Q: What does r2SCAN meta-GGA give for the hafnium zirconium nitride HfZr<sub>2</sub>N<sub>4</sub> in Pnma, orthorhombic?
A: The volume of the unit cell is 335.4 Å³ and the number of atoms in the cell is 28.

Task: estimate the PET-OMAD-S (machine-learned potential) result for the palladium silicide Pd<sub>2</sub>Si<sub>3</sub> in P6<sub>3</sub>/mmc, hexagonal.
Answer: volume of the unit cell (Z = 2) 155.8 Å³

Q: What does SCAN give for 1T-zirconium disulfide?
A: The volume of the unit cell (Z = 1) is 71.82 Å³.

Q: What does DFT (PBEsol) give for intermetallic Cu<sub>6</sub>Sn in R-3m, rhombohedral?
A: The volume of the unit cell (hexagonal axes) is 271.4 Å³ and the number of atoms in the cell is 21.

Task: estimate the DFT (PBEsol) result for Cu3Ga3Al in P-3m1.
Answer: cell volume (14 atoms) 209.9 Å³ and volume per atom 14.99 Å³

Task: estimate the r2SCAN meta-GGA result for MnRhB in P-62m.
Answer: volume of the conventional unit cell 100.2 Å³ and number of atoms in the cell 9

Task: estimate the r2SCAN meta-GGA result for the yttrium magnesium sulfide Y<sub>2</sub>MgS<sub>4</sub> in Cmc2<sub>1</sub>, orthorhombic.
Answer: cell volume (Z = 4) 606.8 Å³

Task: estimate the r2SCAN meta-GGA result for Ba3Ta2TiO9 in P-3m1.
Answer: cell volume V (Z = 1) 202.5 Å³

Q: What does DFT (PBEsol) give for intermetallic In<sub>2</sub>CoSn in P6<sub>3</sub>/mmc, hexagonal?
A: The volume of the conventional unit cell is 159.3 Å³ and the number of formula units Z is 2.

Q: What does MACE-MPA-0 (machine-learned potential) give for the lanthanum copper nitride La<sub>3</sub>CuN<sub>3</sub> in P4/mmm, tetragonal?
A: The unit-cell volume is 125.4 Å³ and the number of formula units Z is 1.

Q: What does CHGNet 0.3.0 (machine-learned potential) give for TaV3O8 in C2/m?
A: The volume of the unit cell (Z = 2) is 261.2 Å³.

Q: What does r2SCANh give for Bi8OsSb3S16Br4 in P-1?
A: The unit cell volume (32 atoms) is 812.2 Å³ and the volume per atom is 25.38 Å³.